Computed values

With PET-MAD-S 1.6 (machine-learned potential), we obtain for Nb2WCN2 (#156) a bulk modulus of 279 GPa.